Ba2CuTeO6 (C2/m, no. 12) was studied in r2SCAN (remark: with HSE06's ε∞), where its highest phonon frequency as q → 0 including the nonanalytic term equals 720 cm^-1.

Within r2SCAN+rVV10, Sc2S3 (P-3m1, no. 164) (absolute temperature 300 K) is found to have a median free path of the heat carriers of 35 nm, a median vg of heat-carrying phonons of 3.2 km/s and a τ_median of heat-conducting phonons of 10 ps.

Within r2SCAN, Sc5ZrPd4 (P4/mmm, no. 123) is found to have an unscreened Drude plasma energy of 4.79 eV, a minimum unscreened plasma energy over polarizations of 3.06 eV, an energy of the lowest plasmon mode of 11.30 eV, a localised surface plasmon Q factor (−ε1/ε2) for 633 nm light of 0.66, an absorptance averaged over the solar spectrum in the opaque limit of 37 % and a T_lum (film thickness 10 nm) of 45 %.

Within r2SCAN, from the Fermi surface, ordered HfGa0.5Al0.5 (I4_1md, no. 109) is found to have an average plasma frequency of 3.48 eV.

Within HSE06 with spin–orbit coupling, an AlAs0.3125Sb0.6875/AlSb heterostructure, strained to AlAs0.3125Sb0.6875 (001) is found to have a barrier height for electrons going from AlAs0.3125Sb0.6875 to AlSb of 0.042 eV, a barrier height for holes going from AlAs0.3125Sb0.6875 to AlSb of -0.245 eV, a computed band gap of AlAs0.3125Sb0.6875 of 1.495 eV and a computed band gap of AlSb of 1.293 eV.

telluronevskite (Bi3TeSe2) was studied in r2SCAN+rVV10, where its bulk modulus B equals 34 GPa.

Within HISS+SOC, the (11-20) surface of TiTaZnC (R3m) (7.7 Å film) is found to have a density of states N(E) averaged over approximately EF ± 0.2 eV of 0.394 states/eV per atom.

Within r2SCAN, Ni2CuAl3 (Cmmm, no. 65) (at 5 gigapascals) is found to have a maximum first-shell Al–neighbour separation r_max of 2.886 angstrom and a relative change in volume ΔV/V0 of -2.831 %.

Al3Ru/HfSiO4 was studied in r2SCAN (remark: a learned potential made the glass; this method failed a lab check: effective work function on HfO₂), where its metal gate effective work function equals 3.956 eV.

YBiRuO6 (P-31c, no. 163) was studied in r2SCAN (remark: has imaginary modes), where its most negative phonon frequency equals -36 cm^-1.

Fe2CuAlC (P4/mmm, no. 123) was studied in r2SCAN (remark: doubtful), where its atomic volume equals 11 Å3/atom.

Y4Te3Se4 (C2/m, no. 12) was studied in PBEsol, where its Debye temperature derived from elastic moduli equals 229.6 K.

Ti3TaIr2 (P4/mmm, no. 123) was studied in r2SCAN, where its unscreened Drude plasma energy equals 4.23 eV, its minimum unscreened plasma energy over polarizations equals 2.28 eV, its energy of the lowest plasmon mode equals 11.84 eV, its absorptance averaged over the solar spectrum in the opaque limit equals 40 %, its T_lum (film thickness 10 nm) equals 23 % and its hyperbolic bandwidth equals 0.00 eV.

Within HSE06, Cl_S in GaS (R-3m, no. 166) is found to have a transition level ε(1−/1+) measured from the VBM of 1.74 eV and a transition level ε(1−/1+) measured down from the CBM of 0.68 eV.

Sc6Fe2Hg (Immm) was studied in r2SCAN (remark: with spin-orbit coupling), where its energy relative to competing phases equals 62 meV/atom.

NbW2Re4 (I4mm, no. 107) was studied in PBEsol+DMFT, where its largest persistent d-electron local moment in the paramagnet equals 0.003 μ_B, its maximum instantaneous local moment of a d shell equals 1.690 μ_B and its quasiparticle mass renormalisation equals 1.011.

Tl4AtCl3 (Cmmm, no. 65) was studied in r2SCAN+rVV10, where its hull distance equals 56 meV/atom, its density ρ equals 6.70 g/cm³ and its formation energy with SOC equals -0.901 eV/atom.

Within r2SCAN+rVV10, BaCu2SnSeS3 (P1, no. 1) is found to have a C24 of 4.2 GPa, a C25 of 0.3 GPa, a C26 of 3.5 GPa, a C34 of 12.1 GPa, a C35 of -0.9 GPa and a C36 of -0.6 GPa.

Within HSE06+D3(BJ), Te2Se (R3m) is found to have a computed energy gap of 0.8 eV.

Within r2SCAN, NaHfAsSe (R3m, no. 160) is found to have an atomic volume of 23 Å3/atom.

Within r2SCAN+rVV10, Au3NbTe4 (P-43m, no. 215) is found to have an average on-site harmonic force constant for gold of 86 N/m, an average on-site harmonic force constant for niobium of 217 N/m and an average on-site harmonic force constant for tellurium of 136 N/m.

half-Heusler LiAlSi (absolute temperature 300 K) was studied in r2SCAN, where its cutoff frequency for 50% of the phonon heat transport in 100 nm grains equals 164 cm^-1 and its cutoff frequency for 90% of the phonon heat transport in 100 nm grains equals 271 cm^-1.

Pm2O3 (P-3m1) was studied in r2SCAN, where its modulus of rigidity equals 49.2 GPa, its modulus of elasticity equals 132 GPa, its Poisson ratio (ν) equals 0.34, its density ρ equals 7.45 g/cm³, its bulk modulus equals 134 GPa and its AU equals 3.4. Measurements on it find a density of 7.49 g/cm³ (A-form (hexagonal)).

Y8RhAu2 (C2/m) was studied in r2SCAN, where its Y 4d projected DOS at the Fermi level (states/eV per Y atom) equals 0.66, its Rh 4d projected DOS at the Fermi level (states/eV per Rh atom) equals 0.23 and its Au 5d projected DOS at the Fermi level (states/eV per Au atom) equals 0.061.